Calculated properties

* alpha-aluminium arsenate: PBEsol conventional cell volume 249.4 Å³, number of formula units Z 3
* Ti3Rh2Ag in P4/mmm: r2SCAN unit cell volume 93.88 Å³, number of formula units Z 1, volume per atom 15.65 Å³
* Au4ZnCdO8 (gold zinc cadmium oxide) in F-43m, #216: PBEsol unit cell volume 755.2 Å³, number of formula units Z 4
* potassium hexafluoroyttrate in P21/c, #14: HSEsol cell volume V 363.8 Å³, number of formula units Z 2
* HfTaC2 (hafnium tantalum carbide) in R-3m, #166: PBE cell volume V (hexagonal axes, Z = 3) 141.8 Å³
* Zr3CrSi4C8 in P1, #1: SevenNet-l3i5 (machine-learned potential) unit cell volume 199.6 Å³, number of atoms in the cell 16
* zinc metastannate in R3m, #160: PET-MAD-S 1.6+D3(BJ) (machine-learned potential) cell volume V (hexagonal axes) 174.9 Å³, number of atoms in the cell 15, volume per atom 11.66 Å³
* CsYCdSe3 in Cmcm: RPBE unit-cell volume (Z = 4) 842.6 Å³
* TaW2Mo3C6 in P3m1: r2SCAN volume of the conventional unit cell 127.0 Å³, number of formula units Z 1
* Sc5ZrN4 (scandium zirconium nitride) in Cm, #8: PBEsol unit cell volume (20 atoms) 276.0 Å³
* tetragonal lead titanium oxide: PET-MAD-S 1.6 (machine-learned potential) volume of the unit cell 65.34 Å³, number of formula units Z 1, volume per atom 13.07 Å³
* ordered In0.0625Ga1.9375O3 in R3, #146: B3LYP unit cell volume (hexagonal axes, 240 atoms) 2395 Å³
* VRu2Ir intermetallic in P1, #1: r2SCAN cell volume V 108.5 Å³, number of formula units Z 2
* Ru3PtPdNi intermetallic in Pmm2, #25: PET-OMat-S (machine-learned potential) cell volume (Z = 1) 83.20 Å³
* CrAl in Pm-3m: r2SCAN unit cell volume 29.08 Å³, number of atoms in the cell 2
* Pd3In in Pm-3m: OFR2 unit cell volume (4 atoms) 62.88 Å³
* MgAu8 intermetallic in C2/m, #12: r2SCAN cell volume V (36 atoms) 630.4 Å³
* CaPb2SnTe4 in P4/mmm: PBEsol unit cell volume 260.3 Å³, number of atoms in the cell 8
* La2Zn2PSbO2 in P4mm, #99: GAM unit cell volume 165.8 Å³, number of formula units Z 1, volume per atom 20.72 Å³
* NaAgMnTe3 (sodium silver manganese telluride) in P21/m, #11: r2SCAN+rVV10 unit cell volume 313.0 Å³, number of atoms in the cell 12, volume per atom 26.08 Å³
* AuCuZn4 intermetallic in C2/m, #12: PBEsol unit cell volume (Z = 2) 166.0 Å³
* zirconium(IV) chloride in P2/c, #13: r2SCAN+D3(BJ) unit-cell volume (10 atoms) 272.7 Å³
* Al5P3As2 in R3m: PBEsol unit cell volume (hexagonal axes) 642.6 Å³, number of formula units Z 3, volume per atom 21.42 Å³
* Y5ScRh3Pd3 intermetallic in Imm2, #44: HSE06 cell volume V 482.1 Å³, number of formula units Z 2
* Nb2IrPt5 intermetallic in I4/mmm, #139: HSE06 cell volume V 245.6 Å³, number of atoms in the cell 16
* Ti3TaIn2 in P4/mmm: r2SCAN+SOC cell volume (Z = 1) 110.9 Å³
* Rh8AlGa7 in R3: PBEsol unit cell volume (hexagonal axes, 48 atoms) 663.6 Å³, volume per atom 13.83 Å³
* Sb4Te4Se3S in P1, #1: PET-OMAD-S+D3(BJ) (machine-learned potential) volume of the conventional unit cell 314.0 Å³, number of formula units Z 1, volume per atom 26.16 Å³
* WS3 in P6/mmm: r2SCAN volume of the conventional unit cell 331.1 Å³, number of formula units Z 3
* ordered CaCuP0.5As0.5 in P-6m2, #187: BEEF-vdW volume of the conventional unit cell 119.1 Å³, number of atoms in the cell 6
* Nb6Mo3Mn intermetallic in P21/m, #11: r2SCAN conventional cell volume 335.4 Å³, number of atoms in the cell 20
* Na2PdS2 (sodium palladium sulfide) in C2/m, #12: r2SCAN+rVV10 cell volume V (Z = 2) 201.5 Å³